With r2SCAN, we obtain for rhombohedral LaNiZnSi (space group R3m, #160) a unit cell volume (hexagonal axes) of 227.2 Å³ and a number of atoms in the cell of 12.
With PET-OMat-S (machine-learned potential), we obtain for tetragonal Pd₂NiSn (space group P4/mmm, #123) a unit cell volume of 61.46 Å³ and a number of atoms in the cell of 4.
With r2SCAN+rVV10, we obtain for Na3CuSb3 (space group C2/m) a volume of the unit cell of 714.0 Å³, a number of formula units Z of 4 and a volume per atom of 25.50 Å³.
With PET-OMAD-S (machine-learned potential), we obtain for orthorhombic MgTe₂ (space group Pnnm, #58) a unit cell volume of 177.1 Å³, a number of formula units Z of 2 and a volume per atom of 29.52 Å³.